r2SCAN gives ordered Mg0.75Cd0.25O (Pmmm, No. 47) a single-crystal elastic constant C44 of 109 GPa, a single-crystal elastic constant C55 of 79.3 GPa and a single-crystal elastic constant C66 of 112 GPa. r2SCAN with spin–orbit coupling gives SrAu2P4 (Fddd) (remark: The undoped crystal's own electrons and holes change the coefficient by 10 μV/K or more up to 10¹⁸ per cm³ at 300 K, up to 10¹⁹ at 600 K and up to 10²⁰ at 900 K, and the second set's often at heavier doping and lower temperature too. Those values hang on the gap, and on giving electrons and holes the same relaxation time. r2SCAN usually makes a gap too narrow. HSE06 gives these bands a gap of 0.45 eV) an intrinsic σ/τ at 300 K of 0.073 ×10¹⁸ per Ω m s, an intrinsic σ/τ at 600 K of 1.4 ×10¹⁸ per Ω m s and an intrinsic σ/τ at 900 K of 5.0 ×10¹⁸ per Ω m s. r2SCAN+U predicts that SnMnZnO4 (P4122, No. 91) has a bulk-to-shear modulus ratio of 2.48, a P-wave velocity VP of 6.30 km s⁻¹, a vt of 3.23 km s⁻¹, a mean sound speed of 3.62 km s⁻¹, a Debye temperature θD of 470 K and a κ_min of 1.4 W/(m K). HSE06 with spin–orbit coupling predicts that hole carriers in MoLa2O6 (I-42m, No. 121) has a largest ratio of power factor to scattering time at 300 K of 31 ×10¹⁰ W/(m K² s), a largest ratio of power factor to scattering time at 600 K of 43 ×10¹⁰ W/(m K² s) and a largest ratio of power factor to scattering time at 900 K of 45 ×10¹⁰ W/(m K² s).